Calculated properties

Q: What does MACE-MPA-0 (machine-learned potential) give for Ag2H6SeSO10 (P1)?
A: The unit cell volume (Z = 1) is 253.1 Å³.

Q: What does HSEsol give for Hf2MoAu (P4/mmm)?
A: The unit cell volume is 73.33 Å³ and the number of formula units Z is 1.

Q: What does r²SCAN+D4 give for BiCl3 (bismuth chloride) (P63)?
A: The unit cell volume is 213.7 Å³, the number of atoms in the cell is 8 and the volume per atom is 26.71 Å³.

Q: What does OFR2 give for FeSi2 (Fm-3m)?
A: The unit cell volume (Z = 4) is 152.4 Å³.

Task: estimate the MACE-MPA-0 (machine-learned potential) result for Ti3IrRh2 (P4/mmm).
Answer: unit cell volume (Z = 1) 89.55 Å³ and volume per atom 14.93 Å³

Q: What does r2SCAN give for In8As (I4/mmm)?
A: The unit cell volume is 465.3 Å³ and the number of atoms in the cell is 18.

Q: What does PBEsol give for Pd2Ga (P-62m)?
A: The unit cell volume (Z = 3) is 129.2 Å³ and the volume per atom is 14.35 Å³.

Task: estimate the MACE-MPA-0 (machine-learned potential) result for Hf3ZrO8 (P1).
Answer: unit cell volume 142.8 Å³, number of formula units Z 1 and volume per atom 11.90 Å³

Q: What does r²SCAN+rVV10 give for HfV3In2C2 (P3m1)?
A: The unit cell volume is 113.5 Å³ and the number of formula units Z is 1.

Q: What does MACE-MPA-0 (machine-learned potential) give for Sb4AlNAs4 (I-4) (remark: doubtful: it relaxed to a cell whose proportions differ from the given one's by over 8%)?
A: The unit cell volume (20 atoms) is 543.6 Å³ and the volume per atom is 27.18 Å³.

Task: estimate the PET-OMat-S (machine-learned potential) result for CsSnTeS2 (P1).
Answer: unit cell volume (Z = 2) 389.0 Å³

Q: What does r²SCAN+rVV10 give for TlInSe2 (thallium indium diselenide) (R-3m)?
A: The unit cell volume (hexagonal axes, 12 atoms) is 320.2 Å³ and the volume per atom is 26.68 Å³.